Computed values

formula & symmetry & functional & result \\
\hline
C$_{3}$H$_{14}$Cl$_{5}$N & Cc, No. 9 & r²SCAN+rVV10 & main component V$_{zz}$ of the EFG tensor at N -1.36 ×10²¹ V/m²; N quadrupolar asymmetry parameter η$_{Q}$ 0.05; N quadrupolar coupling constant C$_{Q}$ (absolute value) 0.673 MHz; N NQR frequency ν$_{NQR}$ (highest line) 0.513 MHz \\
Cs3CoI5 & Pnma & r²SCAN+U+rVV10 & main component V$_{zz}$ of the EFG tensor at Co 1.62 ×10²¹ V/m²; Co quadrupolar asymmetry parameter η$_{Q}$ 0.17; Co quadrupolar coupling constant C$_{Q}$ (absolute value) 16.4 MHz; Co NQR frequency ν$_{NQR}$ (highest line) 3.51 MHz \\
Rb2Zn(SeO3)2 & R-3m & r²SCAN & main component V$_{zz}$ of the EFG tensor at Rb -3.29 ×10²¹ V/m²; Rb quadrupolar asymmetry parameter η$_{Q}$ 0.00; Rb quadrupolar coupling constant C$_{Q}$ (absolute value) 10.6 MHz; Rb NQR frequency ν$_{NQR}$ (highest line) 5.31 MHz; main component V$_{zz}$ of the EFG tensor at Zn -0.23 ×10²¹ V/m²; Zn quadrupolar asymmetry parameter η$_{Q}$ 0.00 \\
Fe3(PO4)2·8H2O & C2/m & r²SCAN+U+rVV10 & main component V$_{zz}$ of the EFG tensor at P 1.55 ×10²¹ V/m²; P quadrupolar asymmetry parameter η$_{Q}$ 0.34 \\
Y$_{5}$Rh$_{2}$Ag & I4/mcm, No. 140 & r²SCAN & main component V$_{zz}$ of the EFG tensor at Rh -5.35 ×10²¹ V/m²; Rh quadrupolar asymmetry parameter η$_{Q}$ 0.39; main component V$_{zz}$ of the EFG tensor at Ag -1.40 ×10²¹ V/m²; Ag quadrupolar asymmetry parameter η$_{Q}$ 0.00 \\
BaNiSbH2 & P63/mmc & r²SCAN & main component V$_{zz}$ of the EFG tensor at H 0.94 ×10²¹ V/m²; H quadrupolar asymmetry parameter η$_{Q}$ 0.00; H quadrupolar coupling constant C$_{Q}$ (absolute value) 0.065 MHz; H NQR frequency ν$_{NQR}$ (highest line) 0.049 MHz \\
YTiS3 & Pnma & r²SCAN & main component V$_{zz}$ of the EFG tensor at Y -6.11 ×10²¹ V/m²; Y quadrupolar asymmetry parameter η$_{Q}$ 0.38; main component V$_{zz}$ of the EFG tensor at Ti 3.86 ×10²¹ V/m²; Ti quadrupolar asymmetry parameter η$_{Q}$ 0.80; Ti quadrupolar coupling constant C$_{Q}$ (absolute value) 23.1 MHz; Ti NQR frequency ν$_{NQR}$ (highest line) 4.60 MHz \\
KNaTeCl$_{6}$ & P312, No. 149 & r²SCAN+rVV10 & main component V$_{zz}$ of the EFG tensor at K -0.177 ×10²¹ V/m²; K quadrupolar asymmetry parameter η$_{Q}$ 0.00; K quadrupolar coupling constant C$_{Q}$ (absolute value) 0.258 MHz; K NQR frequency ν$_{NQR}$ (highest line) 0.129 MHz; main component V$_{zz}$ of the EFG tensor at Na 0.24 ×10²¹ V/m²; Na quadrupolar asymmetry parameter η$_{Q}$ 0.00 \\
RbBiMo2O8 & P21/c & r²SCAN & main component V$_{zz}$ of the EFG tensor at Rb 3.60 ×10²¹ V/m²; Rb quadrupolar asymmetry parameter η$_{Q}$ 0.88; Rb quadrupolar coupling constant C$_{Q}$ (absolute value) 11.6 MHz; Rb NQR frequency ν$_{NQR}$ (highest line) 6.52 MHz; main component V$_{zz}$ of the EFG tensor at Bi -8.84 ×10²¹ V/m²; Bi quadrupolar asymmetry parameter η$_{Q}$ 0.98 \\
BaGaSn & P$\bar{6}$m2, No. 187 & r²SCAN & main component V$_{zz}$ of the EFG tensor at Ba 2.24 ×10²¹ V/m²; Ba quadrupolar asymmetry parameter η$_{Q}$ 0.00; Ba quadrupolar coupling constant C$_{Q}$ (absolute value) 12.8 MHz; Ba NQR frequency ν$_{NQR}$ (highest line) 6.40 MHz; main component V$_{zz}$ of the EFG tensor at Ga -1.50 ×10²¹ V/m²; Ga quadrupolar asymmetry parameter η$_{Q}$ 0.00 \\
K2Pt(SeO3)2 & C2/m & r²SCAN+rVV10 & main component V$_{zz}$ of the EFG tensor at K 1.98 ×10²¹ V/m²; K quadrupolar asymmetry parameter η$_{Q}$ 0.39; K quadrupolar coupling constant C$_{Q}$ (absolute value) 2.88 MHz; K NQR frequency ν$_{NQR}$ (highest line) 1.48 MHz; main component V$_{zz}$ of the EFG tensor at Se -35.7 ×10²¹ V/m²; Se quadrupolar asymmetry parameter η$_{Q}$ 0.00 \\
Sr2(CN2)BrCl & Cm & r²SCAN & main component V$_{zz}$ of the EFG tensor at Cl 0.92 ×10²¹ V/m²; Cl quadrupolar asymmetry parameter η$_{Q}$ 0.17; Cl quadrupolar coupling constant C$_{Q}$ (absolute value) 1.82 MHz; Cl NQR frequency ν$_{NQR}$ (highest line) 0.914 MHz \\